First-principles data

ZrRh₂ [Pnma, no. 62]
functional: DFT (r2SCAN)
states at the Fermi level per eV per atom of its element (Zr 4d): 0.17
states at the Fermi level per eV per atom of its element (Rh 4d): 0.63

KRhRuCl₆ [P312, no. 149]
functional: r2SCAN+rVV10
energy above hull: 63 meV/atom
cohesive energy: 3.50 eV/atom
density: 3.35 g/cm³

YCr2B6 [Immm]
functional: DFT (PBEsol)
density: 5.31 g/cm³
energy above competing phases: 11 meV/atom
states at Fermi level: 0.45 per eV per atom

Ca₂Pt₄GeSi₃ [P4̄m2, no. 115]
functional: DFT (r2SCAN)
absorption of a small sphere in water (400 to 700 nm): 29 μm²/μm³
absorption of a small sphere in water (700 to 1350 nm): 4.5 μm²/μm³